Calculated properties

Task: estimate the r2SCAN+rVV10 result for the (10-11) surface of Cr<sub>6</sub>ZrGe<sub>6</sub> (space group P6/mmm, no. 191) (film 7.6 angstroms in thickness) (remark: doubtful).
Answer: density of electronic states g(E) within roughly 0.2 eV on either side of the Fermi level 0.622 states/eV per atom, spin polarization around the Fermi energy 13.13 % and highest spin magnetic moment among all atomic sites 3.068 μ_B

Q: What does OFR2 give for Cu<sub>7</sub>Rh (space group Fm-3m, no. 225)?
A: The density of electronic states g(E) within roughly 0.2 eV on either side of the Fermi level is 0.465 states/eV per atom.

Task: estimate the r2SCAN-L result for Co<sub>8</sub>Fe (space group I4/mmm, no. 139).
Answer: density of electronic states g(E) within roughly 0.2 eV on either side of the Fermi level 0.934 states/eV per atom, spin polarization around the Fermi energy -70.85 % and highest spin magnetic moment among all atomic sites 2.636 μ_B

Task: estimate the PBEsol+SOC result for AuCu<sub>2</sub>Fe (space group R-3m, no. 166).
Answer: density of electronic states g(E) within roughly 0.2 eV on either side of the Fermi level 0.635 states/eV per atom, highest spin magnetic moment among all atomic sites 2.610 μ_B and largest magnitude of the atomic orbital moment μ<sub>L</sub> 0.083 μ_B

Q: What does DFT (r2SCAN) give for NiNa<sub>2</sub>S<sub>2</sub> (space group Ibam, no. 72) (remark: not the ground state)?
A: The density of electronic states g(E) within roughly 0.2 eV on either side of the Fermi level is 0.401 states/eV per atom, the spin polarization around the Fermi energy is -91.44 % and the highest spin magnetic moment among all atomic sites is 1.294 μ_B.

Task: estimate the DFT (PBEsol) result for Ni<sub>2</sub>PtCo<sub>3</sub>Fe<sub>4</sub> (space group P4mm, no. 99).
Answer: density of electronic states g(E) within roughly 0.2 eV on either side of the Fermi level 0.888 states/eV per atom, spin polarization around the Fermi energy -59.23 % and highest spin magnetic moment among all atomic sites 2.787 μ_B

Q: What does DFT-LDA give for AgNi<sub>4</sub>Sb (space group C2/m, no. 12)?
A: The density of electronic states g(E) within roughly 0.2 eV on either side of the Fermi level is 0.837 states/eV per atom.

Q: What does hybrid DFT (HSE06) give for PSeO (space group I4/mmm, no. 139)?
A: The density of electronic states g(E) within roughly 0.2 eV on either side of the Fermi level is 0.074 states/eV per atom.

Task: estimate the GFN1-xTB (tight binding) result for B<sub>3</sub>AlN<sub>3</sub>As (space group Pmm2, no. 25).
Answer: density of electronic states g(E) within roughly 0.2 eV on either side of the Fermi level 0.183 states/eV per atom

Q: What does hybrid DFT (HSE06) give for RuMoNb<sub>2</sub> (space group Fm-3m, no. 225)?
A: The density of electronic states g(E) within roughly 0.2 eV on either side of the Fermi level is 0.322 states/eV per atom, the polycrystalline shear modulus in the Voigt-Reuss-Hill approximation is 123.8 GPa, the VRH Young's modulus is 319.5 GPa, the second-order elastic constant C<sub>11</sub> is 500.8 GPa, the second-order elastic constant C<sub>12</sub> is 130.1 GPa and the second-order elastic constant C<sub>44</sub> is 94.05 GPa.

Q: What does SCAN give for Pt<sub>3</sub>Si<sub>2</sub> (space group P-3m1, no. 164) (constrained to the Ir<sub>3</sub>Si<sub>2</sub> lattice)?
A: The density of electronic states g(E) within roughly 0.2 eV on either side of the Fermi level is 0.547 states/eV per atom.

Q: What does DFT (PBEsol) give for Ti3MoAl2 (space group P-3m1) (+1.5% uniaxial strain along [0001], other dimensions held) (remark: doubtful: the average over energy may be far from the value at the Fermi level itself, and can even change the other way)?
A: The density of electronic states g(E) within roughly 0.2 eV on either side of the Fermi level is 0.463 states/eV per atom.